MACE-MPA-0 (machine-learned potential) predicts that Sn3Si3C4Ge2 (space group Cm, no. 8) has a shear modulus (Hill average) of 33.50 GPa, a Young's modulus (Hill average) of 90.30 GPa, a Poisson's ratio (Hill average) of 0.348, a longitudinal speed of sound in a polycrystal of 5.234 km/s, a transverse speed of sound in a polycrystal of 2.528 km/s and an elastic Debye temperature of 330.8 K.
r2SCAN + spin-orbit coupling gives electrons in KLi6TaO6 (space group R-3m) a Seebeck coefficient at 600 K (doping 1e+18 per cm³) of -783 μV/K, a Seebeck coefficient at 600 K (doping 1e+19 per cm³) of -585 μV/K, a Seebeck coefficient at 600 K (doping 1e+20 per cm³) of -386 μV/K and a Seebeck coefficient at 600 K (doping 1e+21 per cm³) of -187 μV/K.
r2SCAN+D3(BJ)-ATM predicts that monoclinic AlNbO4 (space group C2/m, no. 12) (remark: doubtful: it includes the strain energy of another functional's geometry) has a formation energy of -3.1 eV per atom.
DFT (r2SCAN) predicts that TiS3 (space group P21/m, no. 11) has a Frohlich coupling (hole) of 0.43 and a Frohlich coupling (electron) of 0.43.
r2SCAN+rVV10 predicts that Sr2MnTe3 (space group Pnma) has a bulk over shear modulus of 1.86, a longitudinal sound speed of 3.47 km/s, a transverse sound speed of 1.94 km/s, a mean sound speed of 2.16 km/s, a Debye temperature of 201 K and a minimum lattice thermal conductivity of 0.40 W/(m K).
DFT (r2SCAN) gives DyTl3 (space group Pm-3m, no. 221) a states at the Fermi level of 0.47 per eV per atom.
DFT (r2SCAN) gives Heusler ScPd2Sn (space group Fm-3m, no. 225) (remark: without LO-TO splitting) a highest zone-center phonon of 207 cm⁻¹.
DFT (r2SCAN) gives Sc2CoAuGa4 (space group Amm2) a reflectance (450 nm) of 53 %, a reflectance (550 nm) of 52 %, a reflectance (633 nm) of 54 % and a reflectance (650 nm) of 54 %.
GW (G0W0@r2SCAN) gives CaRu2O6 (space group P-31m) a computed band gap of 1.5 eV.
rev-vdW-DF2 predicts that ScAlRh2 (space group Fm-3m, no. 225) has a lowest optical phonon at the zone centre (negative if imaginary) of 188.1 cm⁻¹.
HSE06 + spin-orbit coupling gives the GaAs1−xSbx (x = 0.6875)/AlAs interface, pseudomorphic on In0.25Ga0.75As(001) an electron barrier from the first layer into the second of -0.157 eV, a hole barrier from the first layer into the second of 1.27 eV, a computed first layer's gap of 0.727 eV and a computed second layer's gap of 1.84 eV.
DFT (r2SCAN) predicts that Zr4IrBi2 (space group I4/mcm) has a plasma frequency of 2.02 eV, a rms Fermi velocity of 3.11 ×10⁵ m/s, a resistivity times mean free path of 39.2 ×10⁻¹⁶ Ω m², a lowest plasma frequency of 1.43 eV, a highest plasma frequency of 2.86 eV and a resistivity times mean free path along best axis of 18.0 ×10⁻¹⁶ Ω m².
DFT (r2SCAN) gives Ca2Cu3 (space group P-3m1) a formation energy of -0.1 eV per atom.
MACE-MPA-0 (machine-learned potential) predicts that Hf2TaNbCr8 (space group P-4m2, no. 115) (superlattice with a 1 + 1 repeat) has a formation energy of -0.1 eV per atom.
DFT (r2SCAN) predicts that Cu9(PO4)8 (space group P-1) has a volume of 12 Å³ per atom.
r2SCAN+rVV10 gives MgPdF6(01-12) [R-3] with a Cu3VS4(110) [P-43m] overlayer a shortest distance across of 1.92 Å.
r2SCAN+rVV10 gives CsAgPSe3 (space group P21/c, no. 14) an elastic constant (C11) of 44.2 GPa, an elastic constant (C12) of 9.5 GPa, an elastic constant (C13) of 14.6 GPa, an elastic constant (C22) of 30.3 GPa, an elastic constant (C23) of 16.2 GPa and an elastic constant (C33) of 22.8 GPa.
DFT (r2SCAN) gives TaNiB (space group Pnma, no. 62) a shear modulus of 186 GPa and a Young's modulus of 461 GPa.
DFT-PBEsol gives Ba5As3 (space group P63/mcm, no. 193) ((0001)-plane biaxial strain: +3%) a density of states within about 0.4 eV of the Fermi level of 0.539 states/eV per atom, an energy relative to the unstrained cell of 14.53 meV/atom and a mean in-plane stress, positive in tension of 1.982 GPa.
DFT (r2SCAN) gives RbOs2O6 (space group Fd-3m) a lattice constant a of 10.113 Å. In the lab, it shows a = 10.114 Å (β-pyrochlore).
r2SCAN+rVV10 gives Sc3CuSi2 (space group Pnma) a width of the hyperbolic range of photon energy of 0.00 eV, a chroma C* of 6, a lightness L* of 77, a redness a* of 0.00, a yellowness b* of 6 and a least plasma energy over polarisations of 1.76 eV.
DFT (r2SCAN) predicts that Sr2Rh5B4 (space group Fmmm) has a density of 7.76 g/cm³, an energy above competing phases of 1 meV/atom, a cohesive energy of 5.69 eV/atom and a states at Fermi level of 0.41 per eV per atom.
r2SCAN + spin-orbit coupling gives electrons in PbS2 (space group Pa-3) (remark: The undoped crystal's own electrons and holes change the coefficient by 10 μV/K or more up to 10¹⁸ per cm³ at 600 K and up to 10¹⁹ at 900 K, and the second set's often at heavier doping and lower temperature too. Those values, of which some even have their sign reversed, hang on the gap, and on giving electrons and holes the same relaxation time. r2SCAN usually makes a gap too narrow. HSE06 gives these bands a gap of 1.00 eV) a Seebeck coefficient at 600 K (doping 1e+18 per cm³) of -667 μV/K, a Seebeck coefficient at 600 K (doping 1e+19 per cm³) of -550 μV/K, a Seebeck coefficient at 600 K (doping 1e+20 per cm³) of -354 μV/K and a Seebeck coefficient at 600 K (doping 1e+21 per cm³) of -164 μV/K.
r2SCAN+rVV10 predicts that ThSe3 (space group P21/m, no. 11) has a rms displacement along one axis at 0 K (Th) of 0.031 Å and a rms displacement along one axis at 0 K (Se) of 0.046 Å.